Compound, Space group, Case, Theory, Remark, Result, experimental value
BaCrAsO6, P312, -, r²SCAN+U and HSE06, -, high-frequency dielectric constant ε∞ 4.27; lattice contribution to the static dielectric constant 9.83; optical refractive index 2.07; birefringence 0.332; sub-gap reflectivity R 0.121; αel 15.2 Å³ per formula unit, -
HfZr3Ni2Ge2Si2, "Cm, No. 8", "-4.5% biaxial strain in the (010) plane, other dimensions held", GGA-PBEsol, -, DOS near EF (about ±0.2 eV) 0.502 states/eV per atom; E_strained − E_unstrained 84.49 meV atom⁻¹; average in-plane stress (tensile positive) -20.96 GPa, -
Nb2N, Pnnm, -, r2SCAN meta-GGA, -, interband imaginary permittivity ε″ at 0.5 eV 41; interband imaginary permittivity ε″ at 0.75 eV 34; interband imaginary permittivity ε″ at 1 eV 26; interband imaginary permittivity ε″ at 1.25 eV 28; interband imaginary permittivity ε″ at 1.5 eV 26; interband imaginary permittivity ε″ at 2 eV 20, -
silver hexafluoroantimonate(V) (AgSbF6), "P42/mcm, No. 132", -, r2SCAN meta-GGA, -, electron density-of-states effective mass 0.53 m_0; 300 K effective density of conduction-band states NC 9.7e+18 per cm³; energy difference between the first and second conduction bands 1.53 eV; valence-band hole effective mass 6.1 m_0; hole DOS effective mass 8.5 m_0; effective DOS Nv (T = 300 K) 6.2e+20 per cm³, -
Ca2NiSn3, "Fmmm, No. 69", -, r2SCAN meta-GGA, -, average QTAIM charge of Ca 1.42 e; average QTAIM charge of Ni -0.63 e; average QTAIM charge of Sn -0.73 e, -
Cu/GaP(110) stack, -, -, r²SCAN with HSE06 band edges, this method failed a lab check: a barrier's change between two contacts on one III–V crystal; this method failed a lab check: a barrier's change between two nitrides or other such compounds on Si or Ge, φBn 1.23 eV; φBp 0.999 eV, "Cu on GaP: Schottky barrier for electrons 1.2 eV (300 K, n-type)"
monoclinic silicon monoarsenide (20-1), -, terminated by As over 2 As, r²SCAN+rVV10, -, γ_surf 0.14 J/m2, -
ScZr2Cu, "P4mm, No. 99", -, r2SCAN meta-GGA, -, rigidity modulus 44.2 GPa; Young's modulus 114 GPa; ν 0.29; density 5.92 g/cm^3; K 89.0 GPa; Ranganathan–Ostoja-Starzewski anisotropy index 0.45, -
Yb2SnNbO6, C2/m, -, r2SCAN meta-GGA, -, density of states at the Fermi level with spin-orbit coupling 1.03 per eV per atom, -
BaPdAuGe2, P4/nmm, -, r2SCAN meta-GGA, -, interband imaginary permittivity ε″ at 3 eV 6.1; interband imaginary permittivity ε″ at 5 eV 6.7, -
ZrGa2, "Imma, No. 74", -, r2SCAN meta-GGA, -, rigidity modulus 76.3 GPa; Young's modulus 189 GPa; ν 0.24; density 7.33 g/cm^3; K 119 GPa; Ranganathan–Ostoja-Starzewski anisotropy index 0.21, -
Na3LiZnRuO6, "C2, No. 5", -, r²SCAN shifted to the HSE06 gap, -, RI (long-wavelength limit) 4.17; high-frequency dielectric constant ε∞ 17.4; RI at 589 nm 1.95; double refraction at long wavelengths 3.466; 589 nm birefringence 0.716; absorption threshold for vertical transitions at α = 1 μm⁻¹ 0.63 eV, -